Calculated properties

compound, space group, method, result
tetragonal K2TaAlO6, "I4/mmm, No. 139", MACE-MPA-0 (machine-learned potential), unit cell volume 249.5 Å³; number of formula units Z 2
beta-Ga2O3, -, LAK, unit cell volume 216.4 Å³; number of formula units Z 4
TaVMoGa4, I-4m2, r2SCAN+SOC, unit cell volume 210.9 Å³; number of formula units Z 2
trigonal MoVC, "P3m1, No. 156", DFT (PBE), unit cell volume 35.33 Å³; number of atoms in the cell 3
monoclinic LaVOSe2, "C2/m, No. 12", DFT (PBEsol), unit cell volume 370.2 Å³; number of atoms in the cell 20
KLaS2, R-3m, DFT (PBEsol), "unit cell volume (hexagonal axes, Z = 3) 338.1 Å³"
tetragonal Cd2SnGeAs4, "I-4, No. 82", DFT (PBEsol), unit cell volume 423.0 Å³; number of atoms in the cell 16
fergusonite YbNbO4, -, r2SCAN meta-GGA, unit cell volume (24 atoms) 285.6 Å³
orthorhombic Nb2O5, "Pmmn, No. 59", MACE-MPA-0 (machine-learned potential), unit cell volume 206.1 Å³; number of formula units Z 2
CeMn2I8, C2/m, r2SCAN+U+rVV10, unit cell volume (22 atoms) 996.2 Å³
K2ZrTe3, Cmc21, r2SCAN+rVV10, unit cell volume 939.4 Å³; number of formula units Z 4; volume per atom 39.14 Å³
Hf2Cu2SnSiP2, P-4m2, r2SCAN meta-GGA, unit cell volume 128.2 Å³; number of formula units Z 1; volume per atom 16.02 Å³
rhombohedral Mn3Fe2O4F4, "R3m, No. 160", r2SCAN+U, unit cell volume (hexagonal axes) 494.1 Å³; number of formula units Z 3
LiTlCe2S4, Cmcm, r2SCAN+rVV10, unit cell volume 823.0 Å³; number of atoms in the cell 32
cubic perovskite CsCaF3, "Pm-3m, No. 221", DFT (PBEsol), unit cell volume (5 atoms) 90.31 Å³
orthorhombic Ba2ZnP2, "Ibam, No. 72", r2SCAN meta-GGA, unit cell volume (20 atoms) 573.7 Å³
trigonal ZrSi3O8, "P3m1, No. 156", DFT (PBEsol), unit cell volume (12 atoms) 238.8 Å³; volume per atom 19.90 Å³
tetragonal LaCd2SnGe, "I4mm, No. 107", r2SCAN-L, unit cell volume (10 atoms) 254.3 Å³
tetragonal SrZnVO4, "I4mm, No. 107", PET-OMat-S (machine-learned potential), unit cell volume 182.0 Å³; number of formula units Z 2
HgTe, F-43m, HSE06+D3, unit cell volume 267.8 Å³; number of formula units Z 4
orthorhombic MgGeAsP, "I212121, No. 24", HSE12, unit cell volume (Z = 4) 368.8 Å³
trigonal Ti5Ni7, "P-3m1, No. 164", r2SCAN meta-GGA, unit cell volume (12 atoms) 153.1 Å³; volume per atom 12.75 Å³
Tl3NiF5, P4/mmm, r2SCAN+U, unit cell volume (Z = 1) 158.1 Å³
rhombohedral InGaTe2, "R3m, No. 160", MACE-MPA-0+D3(BJ) (machine-learned potential), unit cell volume (hexagonal axes) 389.1 Å³; number of formula units Z 3